First-principles data

At the r2SCAN meta-GGA level, B2O4Zn in I4/m shows a hole effective mass (harmonic mean over directions) of 2.004 m0.

According to r2SCAN meta-GGA, Ga2PdZr in P4/mmm has a plasma frequency ω_p of 5.55 eV, an RMS Fermi velocity of 6.52 ×10⁵ m/s, a λ × ρ_0 of 10.8 ×10⁻¹⁶ Ω m², a minimum plasma frequency of 5.09 eV, a largest principal plasma frequency of 5.76 eV and a ρ_0λ along the best axis of 10.2 ×10⁻¹⁶ Ω m².

According to r2SCAN meta-GGA, MnNiV2 in Fm-3m has an enthalpy of formation of -0.07 eV per atom.

At the r2SCAN meta-GGA level, IrNbO6Zn in P42nm shows a mean atomic volume of 11.1 Å³/atom.

According to r2SCAN with HSE06 band edges, Ge on As's site in PtAs2 in Pa-3 (in the growth that favours it most) has a formation energy (E_F = E_g/2) of 0.14 eV.

According to r2SCAN+rVV10, C8H6Br4 in P-1 has an elastic modulus c45 of -0.7 GPa, an elastic modulus c46 of 0.8 GPa and an elastic modulus c56 of 2.2 GPa.

At the HSE06 hybrid DFT level, Li2O in Fm-3m (+2.25% shear strain between [001] and [110]) shows a computed lowest direct bandgap of 7.130 eV.

At the r2SCAN shifted to the HSE06 gap level, Ba6O15Pd5 in C2 shows an index of refraction at 589 nm for light polarized 39° from the c-axis of 2.32, a refractive index for 589 nm light polarised parallel to the b-axis of 2.34 and a refractive index at 589 nm for light polarized at 32° to a of 2.62.